DFT results

At the r2SCAN level, Mg2RhPd9 (P4/mmm) shows a maximum integrated spin magnetization within an atomic sphere of 1.04 μ_B.
According to r2SCAN, CrThS3 (Pnma) has a maximum integrated spin magnetization within an atomic sphere of 3.26 μ_B and a total energy of the lowest non-AM ordering minus that of the lowest AM ordering of -3.0 meV per magnetic atom.
According to r²SCAN+U, Ba4NpHf3O12 (Im-3m) has a maximum integrated spin magnetization within an atomic sphere of 2.55 μ_B.
At the r²SCAN+rVV10 level, VS3 (P21/m) shows a maximum integrated spin magnetization within an atomic sphere of 1.07 μ_B.